r2SCAN+D4 run on triclinic Hg3O4S [P-1, No. 2] finished: unit cell volume (Z = 2) = 287.2 Å³
r2SCANh run on hexagonal CuGeS7Y3 [P63, No. 173] finished: volume of the unit cell = 489.8 Å³, number of atoms in the cell = 24